Compound & Space group & System & Theory & Remark & Result \\
\hline
Y3MgIr2PdZn2 & Amm2 & - & r2SCAN & - & occupation n_3d per Zn atom 10; centroid of the occupied Zn 3d PDOS (EF = 0) -7.31 eV \\
Ni–Ti–Cu–P glass (29 at.% Ni, 27 at.% Ti, 22 at.% Cu and 22 at.% P) & - & - & r2SCAN & a learned potential made the glass & mass density (ρ) 6.553 g/cm³; energy of formation ΔEf -0.518 eV atom⁻¹ \\
cubic ZrAg2Ga & Fm-3m & - & PBEsol & - & calculated density 8.959 g/cm³; average nearest-neighbor distance ⟨dNN⟩ 2.830 Å; length of lattice vector a 6.537 Å; mean bond length between the Ag site and its 8 nearest neighbours 2.830 Å \\
cubic Zr6Pd16Al7 & Fm-3m & - & r2SCAN & - & Im ε_inter at ħω = 0.5 eV 138; Im ε_inter at ħω = 0.75 eV 103; Im ε_inter at ħω = 1 eV 44; Im ε_inter at ħω = 1.25 eV 27; Im ε_inter at ħω = 1.5 eV 21; Im ε_inter at ħω = 2 eV 19 \\
orthorhombic ZnGaF5 & Immm & - & PBEsol & - & formation energy from the elements -2.40 eV atom⁻¹ \\
ZrTe4 & P4/mcc & - & r²SCAN+rVV10 & - & bulk modulus 31 GPa \\
monoclinic NiTeO4 & P2_1/c & temperature: 300, mass of: Te, mass: 184.0 & Boltzmann equation in r²SCAN+U, with Te's mass set to 184 & without scattering by spins & orientation-averaged phonon thermal conductivity at 300 K from the Boltzmann transport equation using r²SCAN+U and a modified mass for one element 19.96 W/m·K; largest eigenvalue of the κl tensor at 300 K (Peierls–Boltzmann equation, r2SCAN+U, mass of one species rescaled) 27.29 W/m·K; κ_lat along the lowest-conductivity axis (T = 300 K, BTE, r²SCAN+U, mass of one atomic species changed) 14.90 W/m·K; κL,max/κL,min at 300 K with the mass of one element modified (r²SCAN+U, BTE) 1.83; mean lattice thermal conductivity κl at 300 K with all elements monoisotopic and one assigned a different mass (Boltzmann transport, r2SCAN with a Hubbard U) 20.65 W/m·K; a-axis phonon thermal conductivity κph at T = 300 K (Boltzmann transport, r2SCAN with Hubbard U, one element's mass artificially changed) 14.96 W/m·K \\
monoclinic MgAu8In2 & C2/m & - & r2SCAN & - & ρλ along the worst axis 16.8 ×10⁻¹⁶ Ω m² \\
monoclinic Ca2Ag2Au3 & C2/m & - & r2SCAN & - & bulk modulus 73 GPa \\
tetragonal YNiHgGe2 & I-4m2 & +2.25% biaxial strain in the (001) plane, other dimensions held & MACE-MPA-0 (machine-learned potential) & - & softest optical mode frequency at q = 0 (negative if unstable) -50.05 cm⁻¹ \\
orthorhombic barium bromide iodide & Pnma & - & r²SCAN+rVV10 shifted to the HSE06 gap & - & direct absorption onset at α = 1 μm⁻¹ 5.09 eV; calculated absorption edge offset above Eg 0.65 eV; direct absorption onset at α = 10 μm⁻¹ 5.66 eV; α_direct at λ = 589 nm 0.00 per μm; ideal solar cell efficiency for a 0.5 μm thick absorber with direct absorption only 0.0 % \\
orthorhombic Ti2Nb2VB6 & Cmmm & - & r2SCAN & - & unscreened free-carrier plasma energy ħω_p 3.21 eV; minimum Drude plasma frequency over polarization directions 2.55 eV; energy of the lowest plasmon mode 22.17 eV; solar absorptance of an opaque sample 44 %; visible light transmission (VLT) through a 10 nm film 22 %; bandwidth of hyperbolic dispersion 0.00 eV \\
CaFeO(AsO4) & P212121 & - & HSE06 & - & cell volume per atom 12.7 Å^3/atom \\
Pb2SnCl8 & C2/m & - & r²SCAN+rVV10 & - & formation energy from the elements -1.30 eV atom⁻¹ \\
MgS & F-43m & - & PBE0 & - & calculated band gap 5.21 eV \\
cubic calcium scandium oxide & Fd-3m & - & r2SCAN & - & formation energy from the elements -3.67 eV atom⁻¹ \\